{"formula": "TiCs2Cl6", "sg": "Fm-3m", "xc": "Boltzmann transport at a constant relaxation time (r²SCAN's bands fitted to HSE06's, with spin-orbit coupling)", "peak thermoelectric power factor (PF) for electrons at 600 K with a constant relaxation time of 10 fs [μW/(cm K²)]": 14.9, "best-axis power factor S²σ at optimal electron doping at 600 K for a relaxation time of 10 fs [μW/(cm K²)]": 14.9, "maximum p-type power factor at 600 K (τ = 10 fs) [μW/(cm K²)]": 41.5, "maximum p-type power factor along the best axis at 600 K (τ = 10 fs) [μW/(cm K²)]": 41.5, "electron transport effective mass at 600 K and a carrier density of 10²¹ cm⁻³ [m_0]": 8.02, "CRTA Seebeck coefficient α at an n-type doping level of 10²¹ cm⁻³ and 600 K [μV/K]": -205.6}